According to r2SCAN, Li₂SiSb (space group P4/mmm) has a rigidity modulus of 25 GPa and a modulus of elasticity in tension of 65 GPa. At the r2SCAN level, Tb₃ONSe₂ (space group C2/m) shows a rigidity modulus of 45.6 GPa, a modulus of elasticity in tension of 115 GPa, a Poisson coefficient of 0.26, a ρ_calc of 7.52 g/cm³, a K of 76.2 GPa and a universal elastic anisotropy (AU) of 0.81.